Computed values

1. Mg7Y (space group Cmcm): r2SCAN unit cell volume 767.7 Å³, number of formula units Z 4
2. PdCo4Ti5 (space group P4/mmm): r2SCAN unit cell volume 138.1 Å³, number of atoms in the cell 10
3. BaGa12O19 (space group P63/mmc): r2SCAN+rVV10 unit cell volume 665.6 Å³, number of formula units Z 2
4. InAgCa (space group I4/mmm): PET-OMat-S (machine-learned potential) unit cell volume 323.2 Å³, number of formula units Z 4
5. ZrAgCs2F8 (space group P4/m): r2SCAN unit cell volume 230.6 Å³, number of atoms in the cell 12, volume per atom 19.22 Å³
6. NiPb2F6 (space group I4/mmm): r2SCAN unit cell volume (Z = 2) 243.0 Å³
7. CaPbMo2O8 (space group I-4): BEEF-vdW unit cell volume (Z = 2) 355.9 Å³
8. HfSc5N5 (space group C2/m): r2SCAN unit cell volume 275.4 Å³, number of atoms in the cell 22
9. Ir5CoMgU (space group P4/mmm): PBE unit cell volume 122.1 Å³, number of atoms in the cell 8, volume per atom 15.26 Å³
10. Al2Ag3Sr (space group P6/mmm): r2SCAN+SOC unit cell volume (6 atoms) 123.8 Å³
11. stishovite (SiO2) (space group P42/mnm): PBE unit cell volume (Z = 2) 47.95 Å³, volume per atom 7.992 Å³
12. Hg2Mg4STe5 (space group P3m1): HSE06 unit cell volume (Z = 1) 307.4 Å³
13. Al2InYO6 (space group R3): PBEsol unit cell volume (hexagonal axes, 30 atoms) 327.2 Å³
14. Zn4CdSe4Te (space group R3m): Stillinger-Weber (force field) unit cell volume (hexagonal axes) 743.0 Å³, number of formula units Z 3
15. CrW2O9 (space group Cmmm): PBEsol unit cell volume 342.8 Å³, number of formula units Z 2
16. SrCl2 (space group P42/mnm): r2SCAN (remark: doubtful: two programs disagree under PBEsol) unit cell volume 201.6 Å³, number of atoms in the cell 6
17. Ga5Zn3Ca2 (space group Ibam): r2SCAN unit cell volume 754.4 Å³, number of atoms in the cell 40
18. ReCrRh6As8 (space group Cm): PET-OMat-S (machine-learned potential) unit cell volume (Z = 2) 508.5 Å³
19. CoBa3O6 (space group C2/m): r2SCAN+rVV10 unit cell volume (20 atoms) 310.9 Å³
20. Sc2CBr2 (space group P-3m1): r2SCAN unit cell volume 103.3 Å³, number of formula units Z 1
21. Ba2PI (space group R-3m): PBEsol unit cell volume (hexagonal axes, Z = 3) 468.9 Å³
22. Cu2NaPSeS3 (space group Cm): r2SCAN unit cell volume (Z = 2) 314.5 Å³, volume per atom 19.65 Å³
23. ZnHg2Cd2S5 (space group Imm2): Stillinger-Weber (force field) unit cell volume 476.6 Å³, number of formula units Z 2
24. ordered NaAgGe0.5Sn0.5 (space group P-6m2): PBEsol unit cell volume 121.6 Å³, number of atoms in the cell 6, volume per atom 20.27 Å³